{"compound": "Ti5O", "space_group": "C2/c", "method": "r²SCAN", "single-crystal elastic constant C46 [GPa]": -26.1}
{"compound": "NiCoSe4", "space_group": "C2/m", "method": "r2SCAN+rVV10", "single-crystal elastic constant C46 [GPa]": -14.0}
{"compound": "Ga6LaY", "space_group": "P-6m2, no. 187", "method": "r²SCAN", "single-crystal elastic constant C11 [GPa]": 115, "single-crystal elastic constant C12 [GPa]": 45.9, "single-crystal elastic constant C13 [GPa]": 50.2, "single-crystal elastic constant C33 [GPa]": 136, "single-crystal elastic constant C44 [GPa]": 60.4}
{"compound": "MgMn2Te4", "space_group": "Fd-3m, no. 227", "method": "r2SCAN+rVV10", "single-crystal elastic constant C11 [GPa]": 53.2, "single-crystal elastic constant C12 [GPa]": 44.7, "single-crystal elastic constant C44 [GPa]": 17.8}
{"compound": "B2PdRh3", "space_group": "Pm, no. 6", "method": "r²SCAN", "single-crystal elastic constant C46 [GPa]": 0.0}
{"compound": "S2SeTe3Y6", "space_group": "C2/m, no. 12", "method": "r2SCAN+rVV10", "single-crystal elastic constant C11 [GPa]": 128, "single-crystal elastic constant C12 [GPa]": 49.0, "single-crystal elastic constant C13 [GPa]": 57.1, "single-crystal elastic constant C22 [GPa]": 128, "single-crystal elastic constant C23 [GPa]": 57.5, "single-crystal elastic constant C33 [GPa]": 126}
{"compound": "Au2BiSb2", "space_group": "R-3m, no. 166", "method": "r2SCAN+rVV10", "single-crystal elastic constant C11 [GPa]": 97.4, "single-crystal elastic constant C12 [GPa]": 62.0, "single-crystal elastic constant C13 [GPa]": 67.8, "single-crystal elastic constant C33 [GPa]": 86.6, "single-crystal elastic constant C44 [GPa]": 5.7, "single-crystal elastic constant C14 [GPa]": 8.4}
{"compound": "KSrB5O9", "space_group": "P21/c", "method": "r²SCAN", "single-crystal elastic constant C44 [GPa]": 14.6, "single-crystal elastic constant C55 [GPa]": 38.8, "single-crystal elastic constant C66 [GPa]": 23.7, "single-crystal elastic constant C15 [GPa]": -5.9, "single-crystal elastic constant C25 [GPa]": -3.9, "single-crystal elastic constant C35 [GPa]": -4.3}
{"compound": "Ga6Mn2Sc3", "space_group": "Pnma, no. 62", "method": "r²SCAN", "single-crystal elastic constant C11 [GPa]": 150, "single-crystal elastic constant C12 [GPa]": 67.2, "single-crystal elastic constant C13 [GPa]": 54.4, "single-crystal elastic constant C22 [GPa]": 165, "single-crystal elastic constant C23 [GPa]": 41.6, "single-crystal elastic constant C33 [GPa]": 142}
{"compound": "InMg6Zn", "space_group": "P4/mmm, no. 123", "method": "r²SCAN", "single-crystal elastic constant C11 [GPa]": 68.1, "single-crystal elastic constant C12 [GPa]": 33.5, "single-crystal elastic constant C13 [GPa]": 35.0, "single-crystal elastic constant C33 [GPa]": 65.1, "single-crystal elastic constant C44 [GPa]": 27.0, "single-crystal elastic constant C66 [GPa]": 27.5}
{"compound": "AuGeTe", "space_group": "Pca2_1, no. 29", "method": "r²SCAN", "single-crystal elastic constant C11 [GPa]": 125, "single-crystal elastic constant C12 [GPa]": 59.6, "single-crystal elastic constant C13 [GPa]": 52.5, "single-crystal elastic constant C22 [GPa]": 106, "single-crystal elastic constant C23 [GPa]": 55.5, "single-crystal elastic constant C33 [GPa]": 122}
{"compound": "ordered Na0.5Li0.5BNH5", "space_group": "P-1, no. 2", "method": "r²SCAN", "single-crystal elastic constant C44 [GPa]": 9.9, "single-crystal elastic constant C55 [GPa]": 12.0, "single-crystal elastic constant C66 [GPa]": 2.9, "single-crystal elastic constant C14 [GPa]": -1.1, "single-crystal elastic constant C15 [GPa]": -3.0, "single-crystal elastic constant C16 [GPa]": 2.3}
{"compound": "beta-InSe", "space_group": "P63/mmc", "method": "r2SCAN+rVV10", "single-crystal elastic constant C11 [GPa]": 70.1, "single-crystal elastic constant C12 [GPa]": 23.7, "single-crystal elastic constant C13 [GPa]": 12.0, "single-crystal elastic constant C33 [GPa]": 34.8, "single-crystal elastic constant C44 [GPa]": 8.9}
{"compound": "CoGeS", "space_group": "P2_1, no. 4", "method": "r²SCAN", "single-crystal elastic constant C44 [GPa]": 98.5, "single-crystal elastic constant C55 [GPa]": 89.4, "single-crystal elastic constant C66 [GPa]": 117, "single-crystal elastic constant C15 [GPa]": 12.2, "single-crystal elastic constant C25 [GPa]": -13.7, "single-crystal elastic constant C35 [GPa]": -31.0}
{"compound": "InMg2Pd3Y3", "space_group": "Amm2, no. 38", "method": "r²SCAN", "single-crystal elastic constant C11 [GPa]": 98.7, "single-crystal elastic constant C12 [GPa]": 72.2, "single-crystal elastic constant C13 [GPa]": 74.3, "single-crystal elastic constant C22 [GPa]": 110, "single-crystal elastic constant C23 [GPa]": 62.6, "single-crystal elastic constant C33 [GPa]": 108}
{"compound": "MgPdPt4Sb", "space_group": "P4/mmm, no. 123", "method": "r²SCAN", "single-crystal elastic constant C11 [GPa]": 246, "single-crystal elastic constant C12 [GPa]": 150, "single-crystal elastic constant C13 [GPa]": 147, "single-crystal elastic constant C33 [GPa]": 240, "single-crystal elastic constant C44 [GPa]": 79.1, "single-crystal elastic constant C66 [GPa]": 105}
{"compound": "AgGaMgSe3", "space_group": "Cm, no. 8", "method": "r2SCAN+rVV10", "single-crystal elastic constant C44 [GPa]": 19.3, "single-crystal elastic constant C55 [GPa]": 16.9, "single-crystal elastic constant C66 [GPa]": 9.0, "single-crystal elastic constant C15 [GPa]": -0.5, "single-crystal elastic constant C25 [GPa]": -4.2, "single-crystal elastic constant C35 [GPa]": 7.7}
{"compound": "PuSi", "space_group": "Pnma, no. 62", "method": "r²SCAN", "single-crystal elastic constant C11 [GPa]": 124, "single-crystal elastic constant C12 [GPa]": 52.6, "single-crystal elastic constant C13 [GPa]": 47.1, "single-crystal elastic constant C22 [GPa]": 156, "single-crystal elastic constant C23 [GPa]": 39.9, "single-crystal elastic constant C33 [GPa]": 150}
{"compound": "ordered ZnSnAs1.5P0.5", "space_group": "C2, no. 5", "method": "r2SCAN+rVV10 and r2SCAN", "single-crystal elastic constant C46 [GPa]": 0.0}
{"compound": "Bi5La3Mn", "space_group": "P6_3/mcm, no. 193", "method": "r2SCAN+rVV10", "single-crystal elastic constant C11 [GPa]": 86.5, "single-crystal elastic constant C12 [GPa]": 47.3, "single-crystal elastic constant C13 [GPa]": 35.5, "single-crystal elastic constant C33 [GPa]": 94.9, "single-crystal elastic constant C44 [GPa]": 16.0}
{"compound": "Br3FeH4N", "space_group": "P1, no. 1", "method": "r2SCAN+U+rVV10", "single-crystal elastic constant C11 [GPa]": 38.5, "single-crystal elastic constant C12 [GPa]": 11.7, "single-crystal elastic constant C13 [GPa]": 9.2, "single-crystal elastic constant C22 [GPa]": 29.2, "single-crystal elastic constant C23 [GPa]": 12.7, "single-crystal elastic constant C33 [GPa]": 30.6}
{"compound": "Cl3Mo", "space_group": "P-31c, no. 163", "method": "r2SCAN+U+rVV10", "single-crystal elastic constant C11 [GPa]": 49.5, "single-crystal elastic constant C12 [GPa]": 12.5, "single-crystal elastic constant C13 [GPa]": 7.9, "single-crystal elastic constant C33 [GPa]": 26.0, "single-crystal elastic constant C44 [GPa]": 6.7, "single-crystal elastic constant C15 [GPa]": -2.6}
{"compound": "O7P2Sc", "space_group": "P2_1, no. 4", "method": "r²SCAN", "single-crystal elastic constant C44 [GPa]": 49.2, "single-crystal elastic constant C55 [GPa]": 17.6, "single-crystal elastic constant C66 [GPa]": 47.2, "single-crystal elastic constant C15 [GPa]": -13.4, "single-crystal elastic constant C25 [GPa]": -15.5, "single-crystal elastic constant C35 [GPa]": -12.2}
{"compound": "BrF4K", "space_group": "I4/mcm, no. 140", "method": "r²SCAN", "single-crystal elastic constant C11 [GPa]": 30.1, "single-crystal elastic constant C12 [GPa]": 21.4, "single-crystal elastic constant C13 [GPa]": 20.1, "single-crystal elastic constant C33 [GPa]": 37.9, "single-crystal elastic constant C44 [GPa]": 11.0, "single-crystal elastic constant C66 [GPa]": 12.8}
{"compound": "BiInO3", "space_group": "Pnma", "method": "r²SCAN", "single-crystal elastic constant C11 [GPa]": 242, "single-crystal elastic constant C12 [GPa]": 115, "single-crystal elastic constant C13 [GPa]": 106, "single-crystal elastic constant C22 [GPa]": 207, "single-crystal elastic constant C23 [GPa]": 111, "single-crystal elastic constant C33 [GPa]": 225}
{"compound": "Br6Mn15O20", "space_group": "Fm-3m, no. 225", "method": "r2SCAN+U", "single-crystal elastic constant C11 [GPa]": 205, "single-crystal elastic constant C12 [GPa]": 91.3, "single-crystal elastic constant C44 [GPa]": 62.8}
{"compound": "Ba5Ge2N6", "space_group": "C2/c, no. 15", "method": "r²SCAN", "single-crystal elastic constant C11 [GPa]": 122, "single-crystal elastic constant C12 [GPa]": 50.2, "single-crystal elastic constant C13 [GPa]": 52.0, "single-crystal elastic constant C22 [GPa]": 74.1, "single-crystal elastic constant C23 [GPa]": 62.0, "single-crystal elastic constant C33 [GPa]": 116}
{"compound": "BaTm2ZnO5", "space_group": "Pnma", "method": "r²SCAN", "single-crystal elastic constant C44 [GPa]": 61.2, "single-crystal elastic constant C55 [GPa]": 101, "single-crystal elastic constant C66 [GPa]": 45.6}
{"compound": "Ga3NO3", "space_group": "P-6, no. 174", "method": "r²SCAN", "single-crystal elastic constant C11 [GPa]": 205, "single-crystal elastic constant C12 [GPa]": 129, "single-crystal elastic constant C13 [GPa]": 96.3, "single-crystal elastic constant C33 [GPa]": 296, "single-crystal elastic constant C44 [GPa]": 38.1}
{"compound": "C12H20N2O6", "space_group": "P-1", "method": "r2SCAN+rVV10", "single-crystal elastic constant C44 [GPa]": 10.8, "single-crystal elastic constant C55 [GPa]": 13.6, "single-crystal elastic constant C66 [GPa]": 18.7, "single-crystal elastic constant C14 [GPa]": 6.6, "single-crystal elastic constant C15 [GPa]": 2.0, "single-crystal elastic constant C16 [GPa]": 9.8}
{"compound": "Ga2Ge3La3", "space_group": "Cmcm, no. 63", "method": "r²SCAN", "single-crystal elastic constant C44 [GPa]": 42.4, "single-crystal elastic constant C55 [GPa]": 48.9, "single-crystal elastic constant C66 [GPa]": 46.5}
{"compound": "NaO6Si2Tb", "space_group": "P-1, no. 2", "method": "r²SCAN", "single-crystal elastic constant C11 [GPa]": 126, "single-crystal elastic constant C12 [GPa]": 39.5, "single-crystal elastic constant C13 [GPa]": 56.6, "single-crystal elastic constant C22 [GPa]": 161, "single-crystal elastic constant C23 [GPa]": 30.5, "single-crystal elastic constant C33 [GPa]": 153}